compound, space group, theory, remark, result
Hg2STe, R3m, DFT (PBEsol), -, cell volume V (hexagonal axes) 359.3 Å³; number of atoms in the cell 12
InGa₄AsSb₄, "R3m, #160", DFT (PBEsol), -, cell volume (hexagonal axes) 857.2 Å³; number of atoms in the cell 30
Cd₂SeTe, "R3m, #160", DFT (PBEsol), -, unit-cell volume (hexagonal axes) 374.8 Å³; number of formula units Z 3
TiNiSi₃, "Cmmm, #65", hybrid DFT (HSE06), -, volume of the conventional unit cell (20 atoms) 279.4 Å³; volume per atom 13.97 Å³
MgCdZn2Te4, Cm, PET-OMat-S+D3(BJ) (machine-learned potential), -, unit cell volume 495.6 Å³; number of atoms in the cell 16
BaZnTiSe₄, "P4/nbm, #125", DFT (LDA), -, volume of the unit cell (Z = 2) 381.0 Å³; volume per atom 27.21 Å³
Be₅Te₃Se₂, "C2, #5", r2SCAN+rVV10, -, unit cell volume 403.2 Å³; number of atoms in the cell 20; volume per atom 20.16 Å³
Rb₂NaZnF₆, "Fm3̄m, #225", SevenNet-0 (machine-learned potential), -, conventional cell volume 644.8 Å³; number of formula units Z 4
NaSbO₂, "C2/c, #15", MACE-MPA-0 (machine-learned potential), -, unit cell volume 257.3 Å³; number of formula units Z 4
AlH₂F, "P4/mmm, #123", PET-MAD-S 1.6 (machine-learned potential), -, conventional cell volume 40.81 Å³; number of formula units Z 1
CaAl₂C₂, "P3̄m1, #164", r2SCAN+D4, -, volume of the conventional unit cell 64.32 Å³; number of atoms in the cell 5
D023 ZrAl₃, "I4/mmm, #139", RPBE, -, unit cell volume (Z = 4) 284.8 Å³
Ni₃TlBiS₂, "R3̄m, #166", DFT (r2SCAN), -, "cell volume V (hexagonal axes, 21 atoms) 370.9 Å³"
CaGaB₃O₇, "Cmme, #67", hybrid DFT (HSE06), -, unit cell volume (Z = 4) 419.0 Å³
rutile WO₂, "P4₂/mnm, #136", DFT (r2SCAN), -, volume of the unit cell 65.92 Å³; number of formula units Z 2
rocksalt LiCl, "Fm3̄m, #225", DFT (PBEsol), -, unit cell volume 129.6 Å³; number of formula units Z 4; volume per atom 16.20 Å³
NaMnF₄, "P2₁/c, #14", DFT (PBE), -, conventional cell volume (Z = 2) 163.7 Å³; volume per atom 13.64 Å³
SrCd2In, P4/mmm, DFT (PBEsol), -, volume of the conventional unit cell 106.2 Å³; number of formula units Z 1
Ba₂CuAl₇, "P4̄m2, #115", hybrid DFT (HSE06), -, volume of the unit cell (Z = 1) 229.5 Å³
ScLuAl₂O₆, "P3̄m1, #164", DFT (PBE), -, conventional cell volume 110.9 Å³; number of atoms in the cell 10; volume per atom 11.09 Å³
tetragonal Sr₂NiWO₆, -, r2SCAN+U, -, conventional cell volume (Z = 2) 245.8 Å³; volume per atom 12.29 Å³
InPb₄Te₅, "I4/mmm, #139", PET-MAD-S 1.6 (machine-learned potential), -, unit-cell volume (20 atoms) 687.3 Å³
Rb₂SrCdSb₂, "P4̄m2, #115", PET-OMAD-S (machine-learned potential), -, unit-cell volume (6 atoms) 224.9 Å³
Fe₂CoNi, "Pmmm, #47", MACE-MPA-0 (machine-learned potential), -, unit cell volume (Z = 1) 45.91 Å³
Ni₁₀SnSi, "C2/m, #12", hybrid DFT (HSE06), doubtful: the cell isn't fully relaxed, cell volume 279.3 Å³; number of formula units Z 2; volume per atom 11.64 Å³
SrTa₂O₂Cl₈, "P4/nnc, #126", r2SCAN+rVV10, -, unit cell volume 657.5 Å³; number of atoms in the cell 26; volume per atom 25.29 Å³
ZnInSbTe, "R3m, #160", r2SCAN+rVV10, -, cell volume (hexagonal axes) 379.2 Å³; number of formula units Z 3; volume per atom 31.60 Å³
AlTe, Fm-3m, PET-OMat-S (machine-learned potential), -, conventional cell volume 201.1 Å³; number of atoms in the cell 8
CaNiIn₄, "Pmma, #51", DFT (r2SCAN), -, unit cell volume (Z = 2) 269.6 Å³
Cu₂P₂SeS, "P2₁, #4", DFT (r2SCAN), -, unit cell volume 217.9 Å³; number of formula units Z 2
Ca₂FeO₃, "Immm, #71", DFT (PBEsol), -, unit cell volume 144.7 Å³; number of atoms in the cell 12
Hf₃CoRh₂Bi₃, "I4̄m2, #119", DFT (r2SCAN), -, cell volume 376.6 Å³; number of formula units Z 2; volume per atom 20.92 Å³